Q: What does DFT-r2SCAN give for Ca$_3$Pd$_4$Ga$_7$ (C2/m)?
A: The energy above the convex hull is 34 meV atom⁻¹, the cohesive energy of the solid is 3.72 eV/atom, the density of states at the Fermi level is 0.34 per eV per atom, the unrenormalized Sommerfeld coefficient γ$_0$ is 11.3 mJ/(mol K²) and the crystal density is 6.63 g/cm3.

Task: estimate the DFT-r2SCAN result for LaRhCu$_4$ (Cmmm).
Answer: energy above the convex hull 0.0 meV atom⁻¹, cohesive energy of the solid 4.47 eV/atom, density of states at the Fermi level 0.31 per eV per atom, unrenormalized Sommerfeld coefficient γ$_0$ 4.38 mJ/(mol K²) and crystal density 8.79 g/cm3

Q: What does r2SCAN+rVV10 give for K$_4$U$_3$TiS$_8$ (R-3m)?
A: The energy above the convex hull is 25 meV atom⁻¹, the cohesive energy of the solid is 4.93 eV/atom, the density of states at the Fermi level is 0.20 per eV per atom, the unrenormalized Sommerfeld coefficient γ$_0$ is 7.5 mJ/(mol K²), the crystal density is 4.83 g/cm3 and the SOC-corrected formation energy is -1.728 eV/atom.

Q: What does DFT-r2SCAN give for DyNiIn (P-62m)?
A: The energy above the convex hull is 5 meV atom⁻¹, the density of states at the Fermi level is 0.91 per eV per atom, the unrenormalized Sommerfeld coefficient γ$_0$ is 6.42 mJ/(mol K²) and the crystal density is 9.40 g/cm3.